orthorhombic BaCu$_{2}$S$_{2}$
functional: r2SCAN+rVV10
formation enthalpy: -1.14 eV atom⁻¹

LuYCl6 (space group P21/c)
functional: r2SCAN+rVV10
density: 3.58 g/cm3
cohesive energy per atom: 4.73 eV atom⁻¹

TaCo2 (space group Fd-3m), Fe substituting for Co, 1 in 16
functional: PBEsol
remark: doubtful
cell spin magnetic moment: 5.872 Bohr magnetons

GaAs doped to 10^16.87 cm⁻³ with mercury, grown at 930 °C in 10^−2 bar of hydrogen with the anion chemical potential a fraction 0 of the way from the anion-poor to the anion-rich limit, and subsequently annealed at 500 °C
functional: VASP (PBEsol)
base-10 logarithm of the compensating charge per cubic centimeter: 13.51
supersaturation Δμ: -0.273 eV

proustite Ag$_{3}$AsS$_{3}$
functional: r2SCAN+rVV10
magnetic moment per atom: 0.00 μ_B/atom

NaHg$_{2}$O$_{2}$Br (space group C2/c)
functional: r2SCAN+rVV10
formation enthalpy: -0.92 eV atom⁻¹

lithium barium silicide (Li$_{2}$BaSi) (space group R$\bar{3}$m)
functional: r2SCANh
density: 3.05 g/cm3
decomposition energy (negative if stable): 29 meV/atom
experiment: Li2BaSi (Pmmn): density = 2.95 g/cm³ (experimental)

barium gallium selenide (BaGa$_{4}$Se$_{7}$) (space group Pc), neutral gallium vacancy ($\mathrm{V_{Ga}}$) (site 1 of 4), 24 atoms/cell
functional: r²SCAN
mean outward NN displacement Δr around the defect: -0.320 Å
largest atomic shift in the host crystal: 0.884 Å